r2SCAN+rVV10 run on Tl3Ac2PuSe6 [C2/m] finished: electron effective mass = 13.00 m_e
r²SCAN run on Cs3KAg2F9 [P-3m1] finished: electron effective mass = 5.70 m_e
HSE run on C12H28NiP2Se4 [P21/c] (remark: doubtful) finished: electron effective mass = 2.26 m_e
r2SCAN+U+rVV10 run on TlSn2VCl8 [P-1] finished: electron effective mass = 6.80 m_e